Computed values

Crystal & Space group & Theory & Elastic stiffness C44 [GPa] & Elastic stiffness C55 [GPa] & Elastic stiffness C66 [GPa] & Elastic stiffness C15 [GPa] & Elastic stiffness C25 [GPa] & Elastic stiffness C35 [GPa] \\
\hline
MgZnGa & No. 12 & r2SCAN meta-GGA & 19.7 & 31.9 & 21.3 & 8.8 & 14.2 & -5.8 \\